## β-Sb$_2$Te$_3$
PET-OMat-S+D3(BJ) (machine-learned potential) results
volume of the unit cell: 621.1 Å³
number of formula units Z: 4

## Ca$_3$P$_2$ (space group P$\bar{3}$m1)
DFT-r2SCAN results
volume of the unit cell: 132.6 Å³
number of atoms in the cell: 5

## GaBSb$_2$ (space group R3m)
MACE-MPA-0 (machine-learned potential) results
volume of the unit cell (hexagonal axes): 284.7 Å³
number of atoms in the cell: 12
volume per atom: 23.73 Å³

## GaBAsSb (space group P3m1)
PET-MAD-S 1.6 (machine-learned potential) results
remark: doubtful: it relaxed to a cell whose proportions differ from the given one's by over 8%
volume of the unit cell: 84.28 Å³
number of formula units Z: 1

## ordered HfGe$_{0.5}$Si$_{0.5}$O$_4$ (space group P3m1)
DFT-PBEsol results
volume of the unit cell (12 atoms): 281.2 Å³

## Sc2Ru3RhAl4 (space group Amm2)
DFT-r2SCAN results
volume of the unit cell (20 atoms): 297.8 Å³
volume per atom: 14.89 Å³

## Al$_3$In$_2$GaSe$_6$ (space group Cm)
PET-OMAD-S+D3(BJ) (machine-learned potential) results
volume of the unit cell: 586.3 Å³
number of formula units Z: 2

## La2GeSi2 (space group Cmcm)
DFT-r2SCAN results
volume of the unit cell: 477.8 Å³
number of atoms in the cell: 20
volume per atom: 23.89 Å³

## La2SI2 (space group P-3m1)
DFT-PBE results
volume of the unit cell (Z = 1): 187.5 Å³

## Ag$_2$Ba$_2$Te$_2$S (space group R$\bar{3}$m)
DFT-PBE results
volume of the unit cell (hexagonal axes): 676.0 Å³
number of atoms in the cell: 21

## Y$_2$Si (space group R$\bar{3}$m)
DFT-PBE results
volume of the unit cell (hexagonal axes): 267.8 Å³
number of atoms in the cell: 9
volume per atom: 29.76 Å³

## Sc$_3$BN$_4$ (space group Pm)
DFT-PBEsol results
volume of the unit cell (16 atoms): 190.9 Å³
volume per atom: 11.93 Å³